First-principles data

SrCuScS₃ (P2₁/m, #11) / HSEsol / magnetic moment per formula unit: 0.00 μB
LiNiO₂ (P2₁/c, #14) / BEEF-vdW (remark: other calculations of this phase find no net moment) / magnetic moment per formula unit: 1.0 μB
MoRe₂Al (Fm3̄m, #225) / r2SCAN meta-GGA / magnetic moment per formula unit: 0.00 μB
CaNH (P4/nmm, #129) / rev-vdW-DF2 / magnetic moment per formula unit: 0.00 μB
ZrTiV₂O₈ (P1, #1) / r2SCAN meta-GGA (remark: another spin order may be lower) / magnetic moment per formula unit: 2.00 μB
Co₅Ni₃Ag₂ (Amm2, #38) / r2SCAN meta-GGA (remark: another spin order may be lower) / magnetic moment per formula unit: 11.2 μB
CsMnScTe₃ (Cmcm, #63) / r2SCAN+rVV10 / magnetic moment per formula unit: 0.00 μB
delta-TiH2 (Fm-3m) / r2SCAN meta-GGA (remark: the magnetic order is undecided) / magnetic moment per formula unit: 0.22 μB
CaIrSi₂ (Cmcm, #63) / r2SCAN meta-GGA / magnetic moment per formula unit: 0.00 μB
Ca₂CeVO₆ (P2₁/c, #14) / r2SCAN+U / magnetic moment per formula unit: 0.00 μB
CsKMg₂F₆ (Fm3̄m, #225) / r2SCAN meta-GGA / magnetic moment per formula unit: 0.00 μB
fct PtFe / DFT-LDA / magnetic moment per formula unit: 3.23 μB
ZrTiBi (I4/mmm, #139) / r2SCAN meta-GGA / magnetic moment per formula unit: 0.1 μB
Ag3CuF6 (P21/c) / r2SCAN+rVV10 / magnetic moment per formula unit: 1.99 μB
Ta₂Ni₃Si Laves phase / r2SCAN meta-GGA / magnetic moment per formula unit: 2.89 μB
BaSrInO₃Cl (P4/nmm, #129) / r2SCAN+rVV10 / magnetic moment per formula unit: 0.00 μB
FeCoB₂ (P2₁/m, #11) / r2SCAN meta-GGA / magnetic moment per formula unit: 0.00 μB
Bi₂CoFeO₆ (Pmc2₁, #26) / r2SCAN+U / magnetic moment per formula unit: 1.0 μB
Ti₃Mn₂Co (P4/mmm, #123) / r2SCAN meta-GGA / magnetic moment per formula unit: 0.61 μB
Co6Pd (C2/m) / vdW-DF-C09 (remark: another spin order may be lower) / magnetic moment per formula unit: 10.31 μB
Ti₂SiB₂ (P6₃/mmc, #194) / r2SCAN meta-GGA / magnetic moment per formula unit: 0.00 μB
ThRu₄P₁₂ (Im3̄, #204) / HSE06 hybrid DFT / magnetic moment per formula unit: 0.00 μB
MgZn₃Be₄Te₈ (P4̄, #81) / HSE06 hybrid DFT / magnetic moment per formula unit: 0.00 μB
TlBi₃O₄Br₂ (Amm2, #38) / r2SCAN meta-GGA / magnetic moment per formula unit: 0.00 μB
Li2FeGaO4 (I-42m) / r2SCAN meta-GGA / magnetic moment per formula unit: 0.00 μB
LaGaOS2 (Pbcm) / r2SCAN+rVV10 / magnetic moment per formula unit: 0.00 μB
YCuO3 (R-3c) / r2SCAN meta-GGA / magnetic moment per formula unit: 0.00 μB
MoVS₄ (P6̄m2, #187) / LDA (VWN) / magnetic moment per formula unit: 0.00 μB
Zn₃Y₂Mn (P4/mmm, #123) / DFT (PBEsol) (remark: another spin order may be lower) / magnetic moment per formula unit: 2.95 μB
TiVO4 (I41md) / revPBE / magnetic moment per formula unit: 1.00 μB
K₂FeGe₃Se₈ (P2₁, #4) / revPBE (remark: it relaxed far from the starting structure) / magnetic moment per formula unit: 0.00 μB
Bi₂PtO₆ (Pna2₁, #33) / r2SCAN+rVV10 / magnetic moment per formula unit: 0.00 μB